Computed values

Within r²SCAN + spin-orbit coupling, electrons in BaGaSnH (P3m1) (remark: The undoped crystal's own electrons and holes change the coefficient by 10 μV/K or more up to 10¹⁸ per cm³ at 900 K, and the second set's often at heavier doping and lower temperature too. Those values hang on the gap, and on giving electrons and holes the same relaxation time. r2SCAN usually makes a gap too narrow. HSE06 gives these bands a gap of 0.69 eV) is found to have an absolute Seebeck coefficient S(T = 600 K) at doping level N = 1e+18 cm⁻³ of -379 uV/K, an absolute Seebeck coefficient S(T = 600 K) at doping level N = 1e+19 cm⁻³ of -250 uV/K, an absolute Seebeck coefficient S(T = 600 K) at doping level N = 1e+20 cm⁻³ of -175 uV/K and an absolute Seebeck coefficient S(T = 600 K) at doping level N = 1e+21 cm⁻³ of -66 uV/K.
Within HSE06 + spin-orbit coupling, p-type conduction in Pb₂Te₃ (C2/c, no. 15) is found to have an absolute Seebeck coefficient S(T = 600 K) at doping level N = 1e+18 cm⁻³ of 170 uV/K, an absolute Seebeck coefficient S(T = 600 K) at doping level N = 1e+19 cm⁻³ of 393 uV/K, an absolute Seebeck coefficient S(T = 600 K) at doping level N = 1e+20 cm⁻³ of 221 uV/K and an absolute Seebeck coefficient S(T = 600 K) at doping level N = 1e+21 cm⁻³ of 72 uV/K.
N-type carriers in Fe₃Al₂Si₄ (Cmcm, no. 63) was studied in r²SCAN + spin-orbit coupling (remark: The undoped crystal's own electrons and holes change the coefficient by 10 μV/K or more up to 10²¹ per cm³ at 300 K, up to 10²¹ at 600 K and up to 10²¹ at 900 K, and the second set's often at heavier doping and lower temperature too. Those values, of which some even have their sign reversed, hang on the overlap, and on giving electrons and holes the same relaxation time), where its absolute Seebeck coefficient S(T = 600 K) at doping level N = 1e+18 cm⁻³ equals 2 uV/K, its absolute Seebeck coefficient S(T = 600 K) at doping level N = 1e+19 cm⁻³ equals 2 uV/K, its absolute Seebeck coefficient S(T = 600 K) at doping level N = 1e+20 cm⁻³ equals 2 uV/K and its absolute Seebeck coefficient S(T = 600 K) at doping level N = 1e+21 cm⁻³ equals 5 uV/K.
Holes in Cs2CeCl6 (P-3m1) was studied in r²SCAN + spin-orbit coupling, where its absolute Seebeck coefficient S(T = 600 K) at doping level N = 1e+18 cm⁻³ equals 817 uV/K, its absolute Seebeck coefficient S(T = 600 K) at doping level N = 1e+19 cm⁻³ equals 619 uV/K, its absolute Seebeck coefficient S(T = 600 K) at doping level N = 1e+20 cm⁻³ equals 421 uV/K and its absolute Seebeck coefficient S(T = 600 K) at doping level N = 1e+21 cm⁻³ equals 226 uV/K.